Computed values

MgSiO3 (Pmma) / DFT (r2SCAN) / conventional cell volume 110.7 Å³ / number of atoms in the cell 10 / volume per atom 11.07 Å³
PbSrTi2O6 (Fm-3m) / PBE+U / conventional cell volume 495.4 Å³ / number of atoms in the cell 40
SiSn (P63mc) / DFT (PBEsol) / conventional cell volume 107.7 Å³ / number of formula units Z 2 / volume per atom 26.92 Å³
WNi3 (Pm-3n) / DFT (r2SCAN) / conventional cell volume 94.16 Å³ / number of atoms in the cell 8
HfTi3Fe4 (P4/mmm) / DFT (r2SCAN) / conventional cell volume 106.7 Å³ / number of formula units Z 1
D022 VAl3 (I4/mmm) / r2SCAN+rVV10 / conventional cell volume 115.0 Å³ / number of formula units Z 2 / volume per atom 14.38 Å³
Zn2SeS (P-4m2) / DFT (r2SCAN) / conventional cell volume 84.40 Å³ / number of formula units Z 1
Rb2HfI4Br2 (I4/mmm) / r2SCAN+rVV10 / conventional cell volume (Z = 2) 699.8 Å³
Nb5Se2 (I4/mmm) / rVV10 / conventional cell volume 275.0 Å³ / number of formula units Z 2
CaSrF4 (R-3m) / DFT (PBEsol) / conventional cell volume (hexagonal axes) 263.6 Å³ / number of formula units Z 3
Cd5ZnS3Se3 (P3m1) / MACE-MPA-0 (machine-learned potential) / conventional cell volume 325.6 Å³ / number of formula units Z 1
ZrTa3SiGe3Te4 (Cm) / HSE06+D3(BJ) / conventional cell volume 486.6 Å³ / number of atoms in the cell 24